DFT results

r2SCAN gives interstitial neon (Ne_i) in Pt6TaY in P4/mmm, #123 a binding energy for single-Ne insertion of -6.65 eV, a relaxation volume of one Ne interstitial of 19.6 Å³ and a change in total cell magnetisation on addition of one neon atom of 0.00 μ_B.